Simulation summary

| formula | symmetry | theory | result |
|---|---|---|---|
| HfMo2Se5Te | Cm | r2SCAN+rVV10 | unit cell volume (Z = 2) 420.0 Å³ |
| Hf7C5Cl4 | P-3m1 | r2SCAN | unit cell volume (16 atoms) 258.7 Å³ |
| B1 HfC | - | r2SCAN | unit cell volume 99.93 Å³; number of formula units Z 4 |
| ScZr2Al intermetallic | I4/mmm | optB88-vdW | unit cell volume (Z = 2) 169.3 Å³; volume per atom 21.16 Å³ |
| Ga5P3Sb2 | R3m | mBEEF | unit cell volume (hexagonal axes, 30 atoms) 713.0 Å³ |
| Al3GaAs4 | P-43m | revPBE | unit cell volume 192.8 Å³; number of formula units Z 1 |
| Ba2Au4AlGe3 | P-4m2 | r2SCAN | unit cell volume (Z = 1) 226.3 Å³; volume per atom 22.63 Å³ |
| Ti2NbZn intermetallic | Cmmm | SevenNet-l3i5 (machine-learned potential) | unit cell volume 134.3 Å³; number of atoms in the cell 8 |
| ScAlB3 | Cmcm | r2SCAN | unit cell volume 197.6 Å³; number of formula units Z 4 |
| BaSrSe2O8 | P-3m1 | HSE06 | unit cell volume 225.8 Å³; number of formula units Z 1 |
| barium strontium hafnium oxide BaSrHf2O6 | P4/mmm | r2SCAN | unit cell volume 141.3 Å³; number of formula units Z 1 |
| europium gadolinium oxide EuGd2O4 | Cmcm | PBE | unit cell volume (28 atoms) 431.5 Å³ |